[MACE-MPA-0 (machine-learned potential)] Ni2PdIn2 [P3m1], on the lattice of Ni2CuIn2: modulus of rigidity (Hill average) = 36.31 GPa, VRH Young's modulus = 99.30 GPa, C11 = 171.0 GPa, C12 = 122.8 GPa, C13 = 70.16 GPa, C33 = 255.8 GPa
[r2SCAN meta-GGA] Hf3Ru2Zn intermetallic [P4/mmm, no. 123]: EFG tensor eigenvalue V_zz for Ru = -0.85 ×10²¹ V/m², η_Q(Ru) = 0.00, abs(C_Q) for Ru = 9.46 MHz, position of the highest-frequency peak in the ruthenium NQR spectrum = 2.84 MHz, EFG tensor eigenvalue V_zz for Zn = 3.01 ×10²¹ V/m², η_Q(Zn) = 0.00
[r2SCAN meta-GGA] cesium iodate [Pmn21, no. 31]: EFG tensor eigenvalue V_zz for Cs = 2.79 ×10²¹ V/m², η_Q(Cs) = 0.53, abs(C_Q) for Cs = 0.232 MHz, position of the highest-frequency peak in the cesium NQR spectrum = 0.048 MHz, EFG tensor eigenvalue V_zz for I = -52.4 ×10²¹ V/m², η_Q(I) = 0.00
[r2SCAN meta-GGA] HfCoB4 [Pbam]: C11 = 577 GPa, C12 = 154 GPa, C13 = 127 GPa, C22 = 588 GPa, C23 = 124 GPa, C33 = 477 GPa
[r2SCAN meta-GGA] FeCo8Ni23 [P4/mmm]: volume = 10.7 Å^3/atom
[PET-OMat-S (machine-learned potential)] ordered In0.5Al0.5S [C2/c, no. 15]: lowest optical-branch frequency at the BZ center (negative for an imaginary mode) = 39.08 1/cm
[r2SCAN meta-GGA] CrMn5Fe2 intermetallic [I4/mmm, no. 139]: magnetization = 1.19 T, DOS spin polarization at E_F = -70 %
[r2SCAN meta-GGA] potassium iridium fluoride (KIr2F11) [I4/mcm, no. 140]: theoretical direct gap E_g^dir = 0.36 eV, theoretical E_g (with SOC) = 0.17 eV
[r2SCAN+rVV10] potassium thallium aluminum chloride (KTlAl2Cl8) [R-3, no. 148]: EFG tensor eigenvalue V_zz for Al = -0.27 ×10²¹ V/m², η_Q(Al) = 0.00, abs(C_Q) for Al = 0.972 MHz, position of the highest-frequency peak in the aluminum NQR spectrum = 0.292 MHz
[HSE06 hybrid DFT] CaNd2S2F4 [I4/mmm, no. 139] (remark: 4f levels left out): theoretical bandgap energy = 2.53 eV
[optPBE-vdW] copper hafnium tantalum arsenide (Cu6Hf2TaAs6) [P-31m, no. 162], (11-20) biaxial strain, ε = +3%: electronic density of states near the Fermi level (within about 0.4 eV) = 0.395 states/eV per atom, E_strain = 13.45 meV atom⁻¹, mean in-plane stress (negative in compression) = 4.190 GPa
[r2SCAN+rVV10] PuSe2Br2 [P-1, no. 2]: E_vac − E_CBM (monolayer) = 5.65 eV, net magnetisation M of the isolated layer = 4 μB per formula unit, layer height h from lowest to highest nucleus = 4.33 Å, interlayer d-spacing of the bulk = 6.57 Å, shortest interlayer contact distance d_min = 3.56 Å
[r2SCAN+rVV10] amorphous Zr94Al6 oxide (remark: a learned potential made the glass): Cahill–Pohl κ_min at 300 K = 1.1 W/(m·K), κ_min (Cahill-Pohl, high-T limit) = 1.3 W/(m·K), longitudinal acoustic velocity = 6.11 km s⁻¹, shear sound velocity = 3.17 km s⁻¹
[r2SCAN with HSE06 band edges] strontianite (SrCO3) [Pnma], Ba on Sr's site, in the growth that favours it most (remark: further charges may be stable): formation energy (charge 0, Fermi level at VBM) = 0.33 eV
[r2SCAN meta-GGA] Ba2NiPt3Sn4 intermetallic [P-4m2, no. 115]: bandwidth of hyperbolic dispersion = 0.00 eV, avg. Im ε_inter for λ from 800 to 2500 nm = 37
[r2SCAN+rVV10] amorphous Si55H45 at 2.042 g/cm³ (remark: a learned potential made the glass): average Born effective charge of H = -0.57 e, average Born effective charge of Si = 0.47 e
[r2SCAN+rVV10] C12H16CdN2O10 [P-1, no. 2]: theoretical direct gap E_g^dir = 3.30 eV
[r2SCAN meta-GGA] bismuth zinc tantalum oxide (Bi3Zn2Ta3O14) [R-3m, no. 166]: energy separation between the two highest valence bands = 0.00 eV
[r2SCAN+U] mullite-type NdMn2O5: vibrational free energy at 50 K = 71 meV atom⁻¹, vibrational free energy at 100 K = 70 meV atom⁻¹, vibrational free energy at 200 K = 63 meV atom⁻¹, vibrational free energy at 298 K = 49 meV atom⁻¹, vibrational free energy at 600 K = -29 meV atom⁻¹, vibrational free energy at 1000 K = -187 meV atom⁻¹
[r2SCAN meta-GGA] barium samarium copper sulfide (BaSmCuS3) [Cmcm, no. 63]: static k value = 14.7
[r2SCAN+rVV10 shifted to the HSE06 gap] Y2PoSe2 [Immm, no. 71]: theoretical absorption onset energy minus bandgap = 0.35 eV, direct optical absorption onset E_onset at 10 μm⁻¹ = 2.56 eV, coefficient of direct absorption for 589 nm light = 0.00 per μm, maximum theoretical PV efficiency for a 0.5-micrometer-thick absorber (direct absorption only) = 12.8 %
[r2SCAN meta-GGA] LaAuOSe [Cmme]: average Bader volume of La = 19.8 Å^3, average Bader volume of Au = 22.6 Å^3, average Bader volume of O = 13.4 Å^3, average Bader volume of Se = 27.4 Å^3
[r2SCAN meta-GGA] lead tin fluoride (Pb2SnF8) [C2/m, no. 12]: electron density-of-states effective mass = 2.2 m_0, effective density of states at the conduction band edge at 300 K = 7.9e+19 per cm³, energy difference between the first and second conduction bands = 1.71 eV, hole mass = 2.4 m_0, valence-band density-of-states effective mass = 5.6 m_0, valence band effective density of states N_v at 300 K = 3.3e+20 per cm³
[r2SCAN+rVV10] BaLaAuSe2S [Cmcm, no. 63]: theoretical bandgap energy = 1.70 eV